First-principles data

Calculations on TlSe-type InGaSe2 with r2SCAN+rVV10 yield a mass that the first step gives off as Se of 23.1 %.